Computed values

In2Ga2P3As [P-4m2]
functional: HSE06 hybrid DFT
remark: without LO-TO splitting
highest zone-center phonon frequency: 359 cm⁻¹

RhPdZnSn [I-4m2]
functional: r2SCAN meta-GGA
elastic constant (C11): 189 GPa
elastic constant (C12): 153 GPa
elastic constant (C13): 156 GPa
elastic constant (C33): 188 GPa
elastic constant (C44): 68.7 GPa
elastic constant (C66): 59.7 GPa

MgV2ZrO6 [R3], no spin
functional: r2SCAN meta-GGA
volume: 10.4 Å³ per atom

FeMgO14P4V [No. 1]
functional: r²SCAN+U
rms displacement at 298 K (O, a): 0.098 Å
rms displacement at 298 K (O, b): 0.099 Å
rms displacement at 298 K (O, c): 0.095 Å

Bi4S2Sb2Te7 [No. 1], free-standing 2D crystal, 2 layers
functional: PET-OMat-S+D3(BJ) (machine-learned potential)
cleavage energy: 0.39 J/m²

PtScSi3 [No. 65]
functional: r2SCAN meta-GGA
electrons per atom (filled shells, Sc 3d): 1.9
band centre from the Fermi level (filled shells, Sc 3d): -2.20 eV
electrons per atom (filled shells, Pt 5d): 8.9
band centre from the Fermi level (filled shells, Pt 5d): -5.44 eV
electrons per atom (filled shells, Si 3p): 2.9
band centre from the Fermi level (filled shells, Si 3p): -4.44 eV

Al4AsP3 [No. 160]
functional: DFT (PBEsol)
remark: without LO-TO splitting
highest zone-center phonon frequency: 454 cm⁻¹

RuRh3Zn2 [P4/mmm]
functional: r2SCAN meta-GGA
plasma frequency: 5.49 eV
rms Fermi velocity: 5.14 ×10⁵ m/s
resistivity times mean free path: 8.87 ×10⁻¹⁶ Ω m²
lowest plasma frequency: 3.86 eV
highest plasma frequency: 6.15 eV
resistivity times mean free path along best axis: 7.08 ×10⁻¹⁶ Ω m²

MnPdSb6 [No. 12]
functional: r²SCAN+DMFT at 600 K with a fixed double counting
magnetic ions' share of the states at the poorer edge of the gap by DMFT, taken as 0 if there is no gap or a wide band sets it: 0.00 %

FGeO4V [No. 11]
functional: r²SCAN+rVV10
shear modulus: 38 GPa
Young's modulus: 98 GPa

Al5CoNb [No. 123]
functional: BEEF-vdW
volume: 15.5 Å³ per atom

F8Hg2KTl [No. 10]
functional: r²SCAN + spin-orbit coupling
valence spin splitting: 0.00 meV
valence spin splitting coefficient α: 0.00 eV Å
conduction spin splitting: 0.00 meV
conduction spin splitting coefficient α: 0.00 eV Å

monoclinic HfO2 [P21/c], Ba on Hf's site next to S on O's site
functional: r2SCAN meta-GGA
remark: the host may rearrange around Ba_Hf(0)
binding energy (positive if they attract) (Ba_Hf(0) + S_O(+2) → Ba_Hf–S_O(+2)): 3.58 eV

BeH2O2 [No. 92]
functional: r2SCAN meta-GGA
electron density of states mass: 0.52 m_e
effective density of conduction states at 300 K: 9.5e+18 per cm³
distance to the next conduction band: 3.28 eV
hole mass: 7.1 m_e
hole density of states mass: 18 m_e
effective density of valence states at 300 K: 1.9e+21 per cm³

KSrZnF6 [Imma]
functional: r²SCAN shifted to the HSE06 gap
refractive index at 589 nm (along a): 1.50
refractive index at 589 nm (along b): 2.52
refractive index at 589 nm (along c): 2.76

YTiS3 [P21/c]
functional: r2SCAN meta-GGA
nearest neighbours (Ti–S): 2.36 Å
nearest neighbours (Y–S): 2.80 Å

Tm(10-11) (P63/mmc) grown on NbP(001) (I41md)
functional: r²SCAN+rVV10
shortest distance across: 2.94 Å

Cu2PuRa2S5 [No. 12]
functional: r²SCAN+rVV10
calculated least direct gap: 0.34 eV
calculated band gap with spin-orbit coupling: 0.12 eV

TaN(100) (Fm-3m) grown on Sc2Si2O7(010) (C2/m)
functional: r²SCAN+rVV10
shortest distance across: 2.11 Å
interface dipole: 0.48 eV

half-Heusler CoHfSb
functional: HSE06, corrected for spin-orbit coupling
calculated band gap: 1.46 eV

LiNi4O12Tl4 [No. 1]
functional: r²SCAN+U
energy above hull: 128 meV/atom
density: 9.17 g/cm³
formation energy with spin-orbit coupling: -0.917 eV/atom

amorphous Si80Ca20 oxynitride with 44% N
functional: r²SCAN+rVV10
remark: a learned potential made the glass
electronic dielectric constant: 3.12
static dielectric constant: 7.75

Al3BiP2 [No. 115]
functional: vdW-DF-cx
volume: 24.4 Å³ per atom

C3Hf2N2TiZr2 [No. 12]
functional: DFT (PBEsol)
shear modulus: 191 GPa
Young's modulus: 460 GPa